Computed values

We ran r2SCAN on Al4C5Hf2 (R-3m, No. 166) and found that its unit cell volume (hexagonal axes) is 389.7 Å³ and its number of formula units Z is 3.